Calculated properties

r²SCAN predicts that Mg3 Sr4 Zn2 (C2/m) has a unit-cell volume (Z = 2) of 600.0 Å³ and a volume per atom of 33.33 Å³.
r2SCAN+U+rVV10 predicts that Cl2 Co2 O1 (Fddd) has a volume of the conventional unit cell of 642.0 Å³ and a number of formula units Z of 8.
r²SCAN predicts that Ag1 Cu2 Mg1 (Pmmn) has a unit cell volume (Z = 2) of 115.8 Å³.
HSE06+D3 gives Ca1 I4 Sr1 (P2/m) a volume of the unit cell of 268.6 Å³ and a number of formula units Z of 1.
r²SCAN gives Al2 Sr6 Zn1 (Immm) a conventional cell volume (36 atoms) of 1429 Å³.
GGA-PBE predicts that S7 Se1 Sn4 (R3m) has a volume of the conventional unit cell (hexagonal axes) of 892.0 Å³, a number of atoms in the cell of 36 and a volume per atom of 24.78 Å³.
HSE gives Au1 Cu1 Zn1 Zr1 (F-43m) a cell volume (16 atoms) of 263.7 Å³.
r2SCAN+D3(BJ) gives Sr2SCl2 (P-3m1) (remark: doubtful: it relaxed to a cell whose proportions differ from the given one's by over 8%) a unit cell volume of 141.7 Å³ and a number of formula units Z of 1.
GGA-PBE predicts that Fe5 Pd3 Pt2 (R-3m) has a unit-cell volume (hexagonal axes, Z = 3) of 427.6 Å³.
r²SCAN predicts that zinc-blende GaN (F-43m) has a unit cell volume of 90.99 Å³ and a number of atoms in the cell of 8.
HSEsol predicts that Al8 In3 Nd1 Sb12 (P1) has a conventional cell volume (24 atoms) of 746.9 Å³.
HSEsol gives Ag1 Br6 Cs2 Cu1 (I4/mmm) a unit-cell volume of 621.4 Å³ and a number of formula units Z of 2.
r²SCAN predicts that Al1 La1 O5 Ti1 (C2/m) has a volume of the conventional unit cell of 347.8 Å³ and a number of atoms in the cell of 32.
GGA-PBEsol gives Ag2 Ba2 Br2 Se1 Te1 (P4mm) a unit cell volume (8 atoms) of 224.5 Å³.
r2SCAN+D3(BJ) predicts that 1T-PtSe2 has a conventional cell volume of 62.86 Å³ and a number of atoms in the cell of 3.
r²SCAN predicts that Ag2 Hf1 O3 (P31m) has a unit-cell volume (Z = 2) of 182.2 Å³.
r²SCAN gives Pt4 Si4 Sr1 Y1 (P4mm) a volume of the conventional unit cell of 177.3 Å³ and a number of formula units Z of 1.
GGA-PBEsol predicts that B1 GeC has a cell volume of 81.96 Å³ and a number of atoms in the cell of 8.
r²SCAN predicts that Ca1 Cs2 H6 Ru1 (P-3m1) has a unit-cell volume (10 atoms) of 206.6 Å³ and a volume per atom of 20.66 Å³.
GAM predicts that In4AlP5 (I-4m2) has a unit cell volume of 499.5 Å³, a number of formula units Z of 2 and a volume per atom of 24.98 Å³.
GGA-PBEsol predicts that Fe2 N3 (P-3m1) has a unit-cell volume (Z = 1) of 40.23 Å³.
r²SCAN predicts that Al5 Ti4 (I4/mmm) has a unit cell volume (Z = 2) of 288.7 Å³.
r²SCAN gives Ge1 Si1 Sn3 (R3m) a unit-cell volume (hexagonal axes, 30 atoms) of 882.4 Å³.
r2SCAN+D4 gives Ge1 O4 Se1 (Pnma) a volume of the conventional unit cell of 293.3 Å³, a number of formula units Z of 4 and a volume per atom of 12.22 Å³.